Compound; Space group; Method; Magnetic moment [μB per atom]
TaNbO4; P21; r²SCAN; 0.00